{"formula": "Ca2BiVO6", "sg": "Cmc21", "case": "F on O's site, site 8b at 0.15 0.5 0.75, in the growth that favours it most", "xc": "r2SCAN with HSE06 band edges", "remark": "further charges may be stable", "E_form (E_F at midgap) [eV]": 0.54}
{"formula": "Ga3AlN4", "sg": "P-43m", "case": "interstitial N, in the growth that favours it most", "xc": "r2SCAN with HSE06 band edges", "remark": "further charges may be stable", "E_form (E_F at midgap) [eV]": 5.54}
{"formula": "AgInSeS", "sg": "Cc, No. 9", "case": "erbium dopant on a silver site, in the growth regime where the defect forms most readily", "xc": "r2SCAN+rVV10 with HSE06 band edges", "remark": "further charges may be stable", "E_form (E_F at midgap) [eV]": 1.77}
{"formula": "Zn8TeSe7", "sg": "F-43m, No. 216", "case": "nitrogen dopant on a tellurium site, in the growth regime where the defect forms most readily", "xc": "r2SCAN with HSE06 band edges", "E_form (E_F at midgap) [eV]": 1.29}
{"formula": "ScGa3N4", "sg": "Cm, No. 8", "case": "missing nitrogen atom, 2a site (0.06, 0, 0.71), most favorable growth conditions for the defect", "xc": "r2SCAN with HSE06 band edges", "remark": "further charges may be stable", "E_form (E_F at midgap) [eV]": 1.11}
{"formula": "LaCuSe2", "sg": "P2_1/c, No. 14", "case": "nitrogen dopant on a selenium site, 4e (0.09, 0.72, 0.5), under optimal growth conditions for forming this defect", "xc": "r2SCAN with HSE06 band edges", "E_form (E_F at midgap) [eV]": 2.81}
{"formula": "CdIn4As4Se", "sg": "R3m, No. 160", "case": "selenium antisite on the arsenic site, 3a site (0, 0, 0.05), most favorable growth conditions for the defect", "xc": "r2SCAN+rVV10 with HSE06 band edges", "remark": "Its formation energy is below zero at every Fermi level, so either the crystal takes up this defect in bulk, or a competing phase that would limit it isn't listed", "E_form (E_F at midgap) [eV]": -0.49}
{"formula": "MgSeO3", "sg": "Pnma, No. 62", "case": "chlorine dopant on an oxygen site, 8d site (0.18, 0.08, 0.36), growth conditions most favorable to the defect", "xc": "r2SCAN with HSE06 band edges", "E_form (E_F at midgap) [eV]": 3.11}
{"formula": "FeSi2", "sg": "Cmce, No. 64", "case": "missing silicon atom, Wyckoff site 16g, x = 0.13, y = 0.23, z = 0.45, growth conditions minimizing the defect's E_form", "xc": "r2SCAN with HSE06 band edges", "remark": "further charges may be stable", "E_form (E_F at midgap) [eV]": 2.17}
{"formula": "4H-SiC", "case": "calcium dopant on a silicon site, 2a site (0, 0, 0), most favorable growth conditions for the defect", "xc": "r2SCAN with HSE06 band edges", "E_form (E_F at midgap) [eV]": 5.62}
{"formula": "In2Te2Se", "sg": "Cc", "case": "Te on In's site, site 4a at 0.05 0.26 0.51, in the growth that favours it most", "xc": "r2SCAN+rVV10 with HSE06 band edges", "E_form (E_F at midgap) [eV]": 1.40}
{"formula": "HfAs2O7", "sg": "P21/c", "case": "Si on As's site, site 4e at 0.28 0.69 0.57, in the growth that favours it most", "xc": "r2SCAN with HSE06 band edges", "remark": "further charges may be stable", "E_form (E_F at midgap) [eV]": 0.70}
{"formula": "Ba2Sr3As4", "sg": "P21/c", "case": "Se on As's site, site 4e at 0.4 0.53 0.68, in the growth that favours it most", "xc": "r2SCAN+rVV10 with HSE06 band edges", "remark": "further charges may be stable", "E_form (E_F at midgap) [eV]": 0.20}
{"formula": "C", "sg": "Fd-3m, No. 227", "case": "substitutional bromine dopant, in the growth regime where the defect forms most readily", "xc": "r2SCAN with HSE06 band edges", "E_form (E_F at midgap) [eV]": 19.53}
{"formula": "MgZnO2", "sg": "R-3m, No. 166", "case": "fluorine dopant on an oxygen site, in the growth regime where the defect forms most readily", "xc": "r2SCAN with HSE06 band edges", "E_form (E_F at midgap) [eV]": -0.13}
{"formula": "trirutile MgTa2O6", "case": "chlorine dopant on an oxygen site, Wyckoff 4f, x = 0.31, y = 0.31, z = 0, most favourable chemical potentials for this defect", "xc": "r2SCAN with HSE06 band edges", "remark": "further charges may be stable", "E_form (E_F at midgap) [eV]": 0.47}